DFT results

According to DFT-r2SCAN, TaZnLaCaO6 (Cm) has a lowest q = 0 optical phonon frequency ν_opt (minus sign if imaginary) of 65.28 cm-1, an average high-frequency dielectric constant of 4.476 and a polarization-averaged long-wavelength refractive index of 2.116.

According to DFT-r2SCAN, CaGa2P2 (P63/mmc) (at 300 K) has a lattice contribution to the thermal conductivity along a within one grain of size 100 nm of 6.6 W/(m K), a κL along b in a single 100 nm grain of 6.6 W/(m K) and a lattice thermal conductivity along the c axis within a single 100 nm grain of 4.8 W/(m K).

At the r2SCAN+U+rVV10 level, Fe7Sb10O18Br8 (P-1) shows a formation energy per atom of -1.36 eV per atom.

According to DFT-r2SCAN, FeMn4Ge (Cm) has a theoretical density of 7.19 g/cm3, a formation energy ΔEcp relative to the most competing phases of 39 meV atom⁻¹, an E_coh of 3.65 eV per atom and an electronic density of states at the Fermi level N(EF) of 0.42 per eV per atom.

At the DFT-r2SCAN level, Cd2Li2Cs2Se3S (C2) shows an average Cs-site bond length (20 nearest neighbors) of 4.103 angstrom.

At the r2SCAN+U level, LaFe2PaO8 (I-4m2) shows a formation energy per atom of -2.56 eV per atom.

According to DFT-r2SCAN, Er2Rh3Si (R-3m) has an Im ε_inter at ħω = 3 eV of 15 and an Im ε_inter at ħω = 5 eV of 8.7.

At the r2SCAN+rVV10 with HSE06 band edges level, Li on Mg's site in MgCd3Te4 (I-42m) (in the growth that favours it most) shows a ΔHf (EF = E_VBM + Eg/2) of 0.21 eV.

According to DFT-r2SCAN, SnIn4La15 (P4/mmm) has a slope of ln(magnetic moment) vs. ln(volume) of 14.8 and a bulk modulus under hydrostatic loading of 37.0 GPa.

According to HSE06+BSE, ordered Na1.5Li0.5Se (P-4m2) has a n at 589 nm including e–h interaction of 2.433.

According to DFT-r2SCAN, PdNiLa2 (P2_1/m) has an intraband plasma frequency of 4.30 eV, a root-mean-square Fermi velocity of 4.80 ×10⁵ m/s, a ρλ of 13.4 ×10⁻¹⁶ Ω m², a minimum plasma frequency of 3.70 eV, a ħω_p (max) of 5.02 eV and an electrical resistivity times electron mean free path (ρ·λ) for transport along the best axis of 9.86 ×10⁻¹⁶ Ω m².

According to r2SCAN+U, NiMg2O3 (C2/m) has an RMS atomic displacement (Mg, a axis, 298 K) of 0.063 angstrom, a √⟨u_b²⟩ of Mg at 298 K of 0.063 angstrom, an rms displacement of Mg along c at 298 K of 0.064 angstrom, an RMS atomic displacement (Ni, a axis, 298 K) of 0.059 angstrom, a √⟨u_b²⟩ of Ni at 298 K of 0.059 angstrom and an rms displacement of Ni along c at 298 K of 0.059 angstrom.

According to rVV10, TiGeS2Se2 (P-3m1) has a lowest q = 0 optical phonon frequency ν_opt (minus sign if imaginary) of 25.35 cm-1.

According to DFT-r2SCAN, Zr6CoBi2 (P-62m) has a N(EF) with SOC of 0.66 per eV per atom.

At the HISS+SOC level, a two-dimensional (2D) nanosheet of Sb2AsS2 (C2/m) (2 layers) shows a calculated Eg of 1.42 eV.

According to r2SCAN+rVV10, Ge4Te2SeS (Fmm2) has a DOS(EF) of 0.004 per eV per atom.

At the DFT-r2SCAN level, ordered MnSb0.5As0.5 (P-6m2) shows a 400–700 nm absorption cross section per volume of a sphere in water in the small-particle limit of 22 μm²/μm³ and a 700–1350 nm absorption cross section per volume of a sphere in water in the small-particle limit of 5.9 μm²/μm³.

At the BEEF-vdW level, Y2Zn6Ga (P-3m1) (remark: doubtful: it includes the strain energy of another functional's geometry) shows a formation energy per atom of -0.31 eV per atom.

At the HSE06 + SOC level, the MgTe0.375S0.625–MgTe0.0625Se0.9375 heterointerface (substrate: InP(001)) shows a band offset CBM(MgSe0.9375Te0.0625) − CBM(MgS0.625Te0.375) of -0.197 eV, a band offset VBM(MgS0.625Te0.375) − VBM(MgSe0.9375Te0.0625) of 0.649 eV, a calculated energy gap of MgTe0.375S0.625 of 2.732 eV and a calculated energy gap of MgTe0.0625Se0.9375 of 3.183 eV.

At the DFT-HSE06 level, a complex of Si substituting for As and N substituting for As (Si_{As}–N_{As}) in GaAs shows an E_bind (p-type limit, EF = Ev, energy cost of separating the pair) of 0.02 eV, an E_bind (EF = Ev + Eg/2, energy cost of separating the pair) of 0.02 eV, an E_bind (n-type limit, EF = Ec, energy cost of separating the pair) of 0.02 eV and an E_bind (neutral defects, energy cost of separating the pair) of 0.02 eV.

At the DFT-r2SCAN level, Ni3Pt2 (P-1) shows an intraband plasma frequency of 4.74 eV, a root-mean-square Fermi velocity of 3.48 ×10⁵ m/s, a ρλ of 9.82 ×10⁻¹⁶ Ω m², a minimum plasma frequency of 4.54 eV, a ħω_p (max) of 4.95 eV and an electrical resistivity times electron mean free path (ρ·λ) for transport along the best axis of 9.05 ×10⁻¹⁶ Ω m².

According to MACE-MPA-0 (machine-learned potential), AuSrSb (P-6m2) (-0.8% uniaxial strain along [11-20]) has a lowest q = 0 optical phonon frequency ν_opt (minus sign if imaginary) of 27.31 cm-1.

At the r2SCAN+U level, NbPuBa2O6 (C2/m) shows a magnitude of the Pu spin magnetic moment with spin-orbit coupling of 4.15 μB.

At the DFT-HSE06 level, Zr4CoN5 (I4/m) (spins ferromagnetic) shows a formation energy per atom of -1.55 eV per atom.